First-principles data

Crystal  Symmetry  Theory  Remark  Result
NbCsO2F2  Pc  GGA-PBEsol  -  cell volume 201.5 Å³; number of formula units Z 2; volume per atom 16.79 Å³
NaHF2  Pnnm  DFT-LDA  -  cell volume (Z = 2) 82.01 Å³
V3Ta2B10  P6/mmm  GGA-PBE  -  cell volume 126.0 Å³; number of atoms in the cell 15; volume per atom 8.400 Å³
zinc-blende CdTe  F-43m  bond-order (force field)  -  cell volume 272.7 Å³; number of formula units Z 4; volume per atom 34.09 Å³
famatinite (Cu3SbS4)  -  vdW-DF3-opt1  -  cell volume 307.0 Å³; number of atoms in the cell 16
HfMoSiC3  P3m1  r²SCAN  -  cell volume (Z = 2) 156.0 Å³
Nb6Zn2MgIn3  I4mm  r²SCAN  -  cell volume 434.1 Å³; number of formula units Z 2
SnSi3Ge6  Cm  HSE  -  cell volume 461.5 Å³; number of formula units Z 2; volume per atom 23.07 Å³
Au7PtTi  Imm2  EAM (force field)  doubtful: it relaxed to a cell whose proportions differ from the given one's by over 8%  cell volume (18 atoms) 305.6 Å³
LiClF4  I-4  r²SCAN  -  cell volume (12 atoms) 173.0 Å³
SnOS  P-4m2  DFT-LDA  -  cell volume (6 atoms) 106.7 Å³
Ta2BaO6  Amm2  r²SCAN  -  cell volume 265.1 Å³; number of atoms in the cell 18
ZnHgSeTe  R3m  PBE0  -  cell volume (hexagonal axes) 347.6 Å³; number of formula units Z 3; volume per atom 28.96 Å³
15R-SiC  -  GGA-PBE  -  cell volume (hexagonal axes) 314.2 Å³; number of atoms in the cell 30; volume per atom 10.47 Å³
TiLaN2  P4/nmm  r²SCAN+rVV10  -  cell volume 113.9 Å³; number of atoms in the cell 8; volume per atom 14.24 Å³
Ge2Sn2SeSTe2  Pm  PET-OMAD-S (machine-learned potential)  -  cell volume 411.3 Å³; number of formula units Z 2